DFT results

According to r²SCAN, ZrTa2O7 (Pa-3) has a wavenumber of the strongest IR band of 731 1/cm, an integrated molar absorption coefficient of the strongest IR line of 9003 km/mol per formula unit, a ΣI_IR/V (all modes) of 73.06 km/mol per Å³, a strongest IR peak intensity normalized to the sum of all IR intensities of 62 % and an ω_max(Γ) without LO-TO splitting of 1009 1/cm.